Computed values

Formula, Symmetry, System, Functional, Remark, Result, lab value
monoclinic Cs2NbF6, C2/m, -, r2SCAN, -, energy above the convex hull 0.0 meV per atom; E_coh per atom 4.73 eV/atom; mass density 4.53 g cm⁻³, -
tetragonal ZnMnWO6, P42nm, evaluated at temperature T = 300 K, r2SCAN+U, -, cubic-to-harmonic force ratio in percent at classical thermal displacements 14; percent 4-phonon contribution to τ⁻¹ of heat-carrying phonons 8; 100 × κC/(κP + κC) 8, -
orthorhombic lanthanum indate, Pnma, -, HSE06, -, calculated bandgap 4.31 eV, -
monoclinic Rb2CeCl8, C2/m, -, r2SCAN+SOC, -, energy separation of the spin-split valence bands 0.00 meV; linear spin-splitting coefficient for holes 0.00 eV Å; spin-splitting energy ΔE (CB) 0.00 meV; coefficient α of the linear-in-k spin splitting in the conduction band 0.00 eV Å, -
monoclinic strontium orthotellurate, P21/c, evaluated at temperature T = 600 K, r2SCAN, -, lattice contribution to the thermal conductivity parallel to a 1.2 W/(m·K); b-direction phonon thermal conductivity kph 1.2 W/(m·K); lattice thermal conductivity κl in the c direction 1.3 W/(m·K), -
Cr2(CN2)3, R-3c, -, r2SCAN, -, Curie point temperature 200 K; mean-field ordering temperature 251 K; Curie-Weiss temperature θCW 251 K; energy span of the magnon dispersion 68 meV; magnon stiffness 144 meV Å²; exchange stiffness constant Aex 2.8 pJ/m, -
HfO2, Pca21, -2% biaxial strain in the (100) plane, PET-OMAD-S (machine-learned potential), -, mean κ_lat (T = 300 K) 11.93 W/(m·K); orientation-averaged phonon thermal conductivity at 300 K for isotopically pure material 11.97 W/(m·K), unstrained HfO2 (phase not stated): thermal conductivity 1.73 W/(m K) (ceramic)
tetragonal Ti2VCu, P4/mmm, -, r2SCAN, -, atomic volume 15.1 Å³/atom, -
orthorhombic K2PbPuCl8, Pmmm, -, r2SCAN+rVV10 shifted to the HSE06 gap, -, calculated absorption onset energy minus bandgap 0.29 eV; photon energy at which the direct absorption coefficient reaches 10 μm⁻¹ 2.86 eV; direct contribution to the absorption coefficient at 589 nm 4.8 per μm; limiting efficiency of a 0.5-micrometre-thick solar cell based on the direct absorption spectrum 24.2 %, -
TaNbGaC, P-6m2, -, r2SCAN, -, mean imaginary part of the interband dielectric function from 800 to 2500 nm 24, -
hexagonal LaCuAl, P-62m, -, r2SCAN, -, bulk modulus B0 62 GPa, -
monoclinic LaMoO5, P21/c, -, r2SCAN, -, bulk modulus B0 47 GPa, -
ZrSPo, Pnma, +2% uniaxial strain along [100], HSE06+D3(BJ), -, atomic volume 26.4 Å³/atom, -
triclinic C16H15N3O3S, P-1, -, r2SCAN+rVV10, -, energy above the convex hull 281 meV per atom; E_coh per atom 4.96 eV/atom; mass density 1.55 g cm⁻³, -
HgSi2O5, P-1, -, r2SCAN0, without LO-TO splitting, highest optical phonon frequency at Γ 1215 cm⁻¹, -
monoclinic KAuBr2Cl2, C2/c, -, r2SCAN+rVV10, -, bulk modulus B0 17 GPa, -